{"formula": "alpha-quartz SiO2", "sg": "P3_221", "case": "Al–Al defect pair (Al_Si–Al_Si)", "xc": "hybrid DFT (HSE06)", "binding energy (positive if they attract) (Al_Si(-1) + Al_Si(0) → Al_Si–Al_Si(-1)) [eV]": 0.70, "binding energy (positive if they attract) (Al_Si(-1) + Al_Si(-1) → Al_Si–Al_Si(-2)) [eV]": -1.37}